{"formula": "trigonal HfNbInC", "sg": "P-3m1, #164", "xc": "AM05", "volume of the unit cell (Z = 2) [Å³]": 130.0}